Simulation summary

crystal	symmetry	functional	result
MgV4O10	Pm	r2SCAN+U	volume 11.8 Å³ per atom
TaPd	No. 129	DFT-r2SCAN	absorptive part ε2 of the interband dielectric function averaged from 800 to 2500 nm 23